Mg2Pb (Fm-3m): calculated and measured properties

### Heat capacity at 300 K
| source | value | notes |
|---|---|---|
| PBEsol | 73.44 J/(K mol Mg2Pb) | calculated |
| PET-OMAD-S (machine-learned potential) | 74.73 J/(K mol Mg2Pb) | calculated |
| lab | 72.43 J/(mol K) | heat capacity, 300 K |

### Thermal expansion at 300 K
| source | value | notes |
|---|---|---|
| PET-OMAD-S (machine-learned potential) | 25.38 10⁻⁶/K | calculated |
| PBEsol | 19.15 10⁻⁶/K | calculated |
| lab | 21.5 10⁻⁶/K | 298 K |

### Young's modulus
| source | value | notes |
|---|---|---|
| vdW-DF2 | 39.9 GPa | calculated |
| revTPSS | 61.3 GPa | calculated |
| r²SCAN | 78 GPa | calculated |
| rVV10 | 49.7 GPa | calculated |
| LDA | 64.84 GPa | calculated |
| PBE | 48.07 GPa | calculated |
| AM05 | 61 GPa | calculated |
| PBE0 | 77 GPa | calculated |
| LAK | 64.9 GPa | calculated |
| vdW-DF3-opt2 | 59.3 GPa | calculated |
| PBEsol | 57.18 GPa | calculated |
| r²SCAN+D3 | 82.1 GPa | calculated |
| RPBE | 52.5 GPa | calculated |
| HSE06 | 75.4 GPa | calculated |
| lab | 68.2 GPa | - |